First-principles data

hybrid DFT (HSE06) gives Zn₈In₈SbP₇S₈ (P1, no. 1) a unit cell volume of 756.8 Å³ and a number of atoms in the cell of 32.
SevenNet-l3i5 (machine-learned potential) gives PtCuTe₂ (P4/mmm, no. 123) a volume of the unit cell (Z = 1) of 85.70 Å³.
hybrid DFT (HSE06) gives Fe₃Pd (Pmmn, no. 59) a cell volume V of 109.0 Å³ and a number of atoms in the cell of 8.
HISS predicts that A-La₂O₃ has a cell volume V of 81.41 Å³ and a number of formula units Z of 1.